First-principles data

Compound; Symmetry; Method; Result
orthorhombic HfV2B4; #71; DFT-r2SCAN; "Fermi-level density of states g(EF) in the presence of SOC 0.18 per eV per atom; atomisation energy per atom including spin-orbit effects 6.61 eV/atom"
Ni7GaBi2As2; I4/mmm; DFT-r2SCAN; Fermi-level density of states g(EF) in the presence of SOC 0.40 per eV per atom
hexagonal ScHfAu2Ga2; #187; DFT-r2SCAN; Fermi-level density of states g(EF) in the presence of SOC 0.47 per eV per atom
cubic Pt5Cu5B2; #216; DFT-r2SCAN; "Fermi-level density of states g(EF) in the presence of SOC 0.33 per eV per atom; atomisation energy per atom including spin-orbit effects 4.99 eV/atom"
tetragonal CrPt12Cu3; #123; DFT-r2SCAN; "Fermi-level density of states g(EF) in the presence of SOC 0.89 per eV per atom; atomisation energy per atom including spin-orbit effects 4.98 eV/atom"
cubic U6Co12Ge4C; #229; DFT-r2SCAN; Fermi-level density of states g(EF) in the presence of SOC 1.11 per eV per atom
Ta5Nb6Au; Immm; DFT-r2SCAN; Fermi-level density of states g(EF) in the presence of SOC 0.91 per eV per atom
orthorhombic Fe5Ni6Ir; #71; DFT-r2SCAN; "Fermi-level density of states g(EF) in the presence of SOC 0.56 per eV per atom; atomisation energy per atom including spin-orbit effects 4.84 eV/atom"
cubic ZnMn2Te4; #227; r2SCAN+rVV10; Fermi-level density of states g(EF) in the presence of SOC 0.40 per eV per atom
tetragonal LaPtAuIn2; #129; DFT-r2SCAN; Fermi-level density of states g(EF) in the presence of SOC 0.57 per eV per atom
hexagonal HfTaPd6; #194; DFT-r2SCAN; Fermi-level density of states g(EF) in the presence of SOC 0.31 per eV per atom
monoclinic K3CeSn2Se6; #12; r2SCAN+rVV10; Fermi-level density of states g(EF) in the presence of SOC 0.56 per eV per atom
tetragonal LaIn2Pb; #123; DFT-r2SCAN; Fermi-level density of states g(EF) in the presence of SOC 0.54 per eV per atom
hexagonal hafnium disilicide; #180; DFT-r2SCAN; "Fermi-level density of states g(EF) in the presence of SOC 0.33 per eV per atom; atomisation energy per atom including spin-orbit effects 5.57 eV/atom"
tetragonal Rb2Sc2Sb2O; #139; r2SCAN+rVV10; Fermi-level density of states g(EF) in the presence of SOC 0.007 per eV per atom
orthorhombic La3Pt5Zn6; #59; DFT-r2SCAN; "Fermi-level density of states g(EF) in the presence of SOC 0.52 per eV per atom; atomisation energy per atom including spin-orbit effects 4.14 eV/atom"
orthorhombic Ba5RhSb2; #55; r2SCAN+rVV10; Fermi-level density of states g(EF) in the presence of SOC 0.20 per eV per atom
tetragonal VPd2Pt9; #123; DFT-r2SCAN; Fermi-level density of states g(EF) in the presence of SOC 1.25 per eV per atom
La2IrCuAs2O2; P-4m2; DFT-r2SCAN; Fermi-level density of states g(EF) in the presence of SOC 0.38 per eV per atom
orthorhombic Mg5Au6Al; #71; DFT-r2SCAN; Fermi-level density of states g(EF) in the presence of SOC 0.27 per eV per atom
orthorhombic Pd5PtAu6; #71; DFT-r2SCAN; Fermi-level density of states g(EF) in the presence of SOC 0.52 per eV per atom
La2RhAu; R-3m; DFT-r2SCAN; Fermi-level density of states g(EF) in the presence of SOC 0.47 per eV per atom
hexagonal Y4C2SbS; #187; DFT-r2SCAN; Fermi-level density of states g(EF) in the presence of SOC 0.15 per eV per atom
tetragonal Y2Au4Zn3Al; #115; DFT-r2SCAN; Fermi-level density of states g(EF) in the presence of SOC 0.48 per eV per atom
tetragonal Ni4Pt5; #139; DFT-r2SCAN; "Fermi-level density of states g(EF) in the presence of SOC 1.23 per eV per atom; atomisation energy per atom including spin-orbit effects 4.97 eV/atom"
Heusler Co2HfGa; -; DFT-r2SCAN; Fermi-level density of states g(EF) in the presence of SOC 0.24 per eV per atom
tetragonal YCo2Sb2; #139; DFT-r2SCAN; Fermi-level density of states g(EF) in the presence of SOC 0.37 per eV per atom
monoclinic Bi3Te4; #12; r2SCAN+rVV10; Fermi-level density of states g(EF) in the presence of SOC 0.50 per eV per atom
monoclinic Ta4Nb3W2; #12; DFT-r2SCAN; "Fermi-level density of states g(EF) in the presence of SOC 1.07 per eV per atom; atomisation energy per atom including spin-orbit effects 7.16 eV/atom"
tetragonal URu2Rh; #123; DFT-r2SCAN; Fermi-level density of states g(EF) in the presence of SOC 0.75 per eV per atom
rhombohedral Ca3Pt8Ga; #160; DFT-r2SCAN; Fermi-level density of states g(EF) in the presence of SOC 0.44 per eV per atom
tetragonal CaPd7Sb2; #139; DFT-r2SCAN; Fermi-level density of states g(EF) in the presence of SOC 0.34 per eV per atom